NaPbFe2O6 [Pc]
functional: r2SCAN
conventional cell volume (20 atoms): 210.6 Å³
volume per atom: 10.53 Å³

cubic LaYAuPd [F-43m]
functional: SCAN
unit cell volume (16 atoms): 378.7 Å³

tetragonal CaLaPt [P4/mmm]
functional: r2SCAN
volume of the conventional unit cell (Z = 1): 99.87 Å³

orthorhombic Sr3PtAl2InSb2 [Amm2]
functional: PET-OMAD-S (machine-learned potential)
unit cell volume: 459.3 Å³
number of formula units Z: 2
volume per atom: 25.51 Å³